Calculations on BaPd2In2 (I4/mmm) with DFT (r2SCAN) yield a mean atomic volume of 24.8 Å^3/atom.
With DFT (r2SCAN), we obtain for beta-Mn3Al9Si an average frequency weighted by the Mn partial VDOS of 240 1/cm, an average frequency weighted by the Al partial VDOS of 259 1/cm and an average frequency weighted by the Si partial VDOS of 313 1/cm.